First-principles data

C8H6N2O in P21/c | r2SCAN+rVV10 | principal EFG component Vzz at the O site: 19.5 ×10²¹ V/m² | EFG asymmetry parameter η at the O site: 0.56 | absolute value of the nuclear quadrupole coupling constant of oxygen: 12.0 MHz | O NQR frequency ν_NQR (highest line): 3.43 MHz
half-Heusler ZnLiP | r2SCAN | peak center of the strongest Raman line: 377 1/cm | percent of the area under the Raman spectrum due to the strongest band: 70 | scattering efficiency of the strongest Raman-active phonon: 660 ×10⁻⁹ per cm per sr | total Raman scattering efficiency: 950 ×10⁻⁹ per cm per sr | isotropic average of the electronic dielectric tensor: 8.75
TiC2O6 in P2_1/c | HSE06 | theoretical bandgap energy: 3.5 eV
Ba4O3 in P-43m, +2.4% biaxial strain in the (111) plane | r2SCAN | lowest Γ-point phonon frequency excluding acoustic modes (imaginary reported as negative): 74.91 1/cm
Ni2MgAsO6 in P1 | r2SCAN+U (remark: without LO-TO splitting) | highest Γ-point phonon frequency: 718 1/cm
Rh6La4O19 in I23 | r2SCAN | average volume per atom: 12 A^3/atom
Ti3NbC4 in Cmmm | PBEsol+DMFT at 600 K with a fixed double counting, paramagnetic | paramagnetic DMFT band gap: 0.0 eV | ratio of the DMFT effective mass to the band mass: 1.07 | Sommerfeld coefficient γ per formula unit from DMFT: 4.8 mJ/(mol K²) | largest DMFT instantaneous on-site magnetic moment (z component): 1.64 μB | DMFT long-time local moment along one axis in the paramagnetic state, maximum over sites: 0.06 μB
Zn8Pt4Y in I4/mmm | r2SCAN | real permittivity ε′ at 633 nm: -9.6 | imaginary part of the dielectric function at 633 nm: 8.7
Cu2Ge3O8 in C2/m | r2SCAN + SOC | orbital moment μL of Cu for spins parallel to [0.14 1 0.13]: 0.033 μB | orbital moment μL of Cu for spins parallel to [1 −0.43 0.92]: 0.034 μB
wurtzite GaN in P63mc, C on Ga's site next to Li on Ga's site | HSE06 | (1+/0) thermodynamic transition level above the valence band edge: 0.40 eV | (1+/0) thermodynamic transition level below the conduction band edge: 2.80 eV | (0/1-) thermodynamic transition level above the valence band edge: 1.38 eV | (0/1-) thermodynamic transition level below the conduction band edge: 1.81 eV
ScY3O6 in Cmc2_1 | HSE06 | theoretical bandgap energy: 5.4 eV
ScTlGeI6 in P312 | r2SCAN+rVV10 | principal EFG component Vzz at the Ge site: -0.35 ×10²¹ V/m² | EFG asymmetry parameter η at the Ge site: 0.00 | absolute value of the nuclear quadrupole coupling constant of germanium: 1.65 MHz | Ge NQR frequency ν_NQR (highest line): 0.274 MHz | principal EFG component Vzz at the I site: -25.0 ×10²¹ V/m² | EFG asymmetry parameter η at the I site: 0.33
(0001) In6Pd2Rh surface in P-3m1, 10.8 Å film | MS1 (remark: doubtful) | density of states within about 0.2 eV of the Fermi energy: 0.482 states/eV per atom
Ta32N3 in P2/m | r2SCAN | electronic DOS at the Fermi energy: 0.86 per eV per atom
Hg3Be5S7Se in P3m1, +0.8% biaxial strain in the (10-10) plane | HSE06 | theoretical bandgap energy: 1.2 eV
MoPt2-type Pt2W, +1% biaxial strain in the (001) plane | PBEsol | lowest Γ-point phonon frequency excluding acoustic modes (imaginary reported as negative): 106.7 1/cm
Sn4SrSe5 in Immm | rev-vdW-DF2 (remark: doubtful: the gap is so narrow that the bands may be inverted) | harmonic average of the effective mass of holes over crystal directions: 0.100 mₑ
crystalline Ta3ZrC4 on amorphous HfO2, with 2 O/nm² at the interface | r2SCAN with HSE06 band edges (remark: a learned potential made the glass; doubtful) | barrier height ΦBp: 3.223 eV
K4BaV2S8 in Ibam | r2SCAN+rVV10 | Bader partial charge averaged over K sites: 0.84 e | Bader partial charge averaged over Ba sites: 1.49 e | Bader partial charge averaged over V sites: 1.60 e | Bader partial charge averaged over S sites: -1.01 e
NiO2H in Cm | r2SCAN+U | magnetic moment per atom: 0.2 μB/atom
Ti3VReNiO in I41md | r2SCAN (remark: the magnetic order is undecided) | magnetic moment per atom: 0.1 μB/atom
BSe in R-3m | DSH | theoretical bandgap energy: 2.9 eV
RhCa2N2 in I4/mmm, neutral vacant Ca site, 25-atom cell | r2SCAN | average displacement of first-nearest-neighbor atoms away from the defect site: 0.163 angstrom | largest displacement of a host atom: 0.175 angstrom
ZnLa7 in Fm-3m | r2SCAN | average Bader volume per La atom: 32.9 Å^3 | average Bader volume per Zn atom: 33.6 Å^3
PtPd6Ni in P4/mmm | r2SCAN | Ni magnetic moment: 1.15 μB | Pt magnetic moment: 0.32 μB
PtZrS2Te2 in P3m1 | HSE06 | theoretical bandgap energy: 0.0 eV
Fr2AsOF5 in I4mm, at 1.5 GPa | HSE06 | average volume per atom: 21 A^3/atom
CuAgCsF5 in C2/c | r2SCAN+U+rVV10 | max. AM spin splitting: 0.25 eV | avg. altermagnetic splitting ΔE_avg: 0.055 eV | E(lowest non-altermagnetic order) − E(lowest altermagnetic order): 3.3 meV per magnetic atom
IrGdRb2O6 in Fm-3m | r2SCAN | imaginary part of the interband dielectric function at 0.5 eV: 1.5 | imaginary part of the interband dielectric function at 0.75 eV: 19 | imaginary part of the interband dielectric function at 1 eV: 4.3 | imaginary part of the interband dielectric function at 1.25 eV: 1.1 | imaginary part of the interband dielectric function at 1.5 eV: 1.3 | imaginary part of the interband dielectric function at 2 eV: 10
(100) Zr3Se surface in I-4, 11.0 Å film | r2SCAN+D3(BJ) | specific surface energy: 2.0 J/m^2
WO3 in P4/nmm, +3% shear strain between [001] and [110] | PET-OMat-S (machine-learned potential) | lowest Γ-point phonon frequency excluding acoustic modes (imaginary reported as negative): -28.15 1/cm
CuCeLiS3 in P2_1/m | HSE06 | theoretical bandgap energy: 1.1 eV